First-principles data

compound	symmetry	system	theory	remark	thermoelectric power at 900 K and a carrier density of 1e+18 cm⁻³ [μV/K]	thermoelectric power at 900 K and a carrier density of 1e+19 cm⁻³ [μV/K]	thermoelectric power at 900 K and a carrier density of 1e+20 cm⁻³ [μV/K]	thermoelectric power at 900 K and a carrier density of 1e+21 cm⁻³ [μV/K]
K2ThF6	P-62m	electrons	r2SCAN+SOC	The electrons are so heavy that they may hop rather than move in bands, which the calculation assumes	-858	-659	-461	-263
BaZr(PO4)2	P-3m1	holes	r2SCAN+SOC	The holes are so heavy that they may hop rather than move in bands, which the calculation assumes	899	701	502	304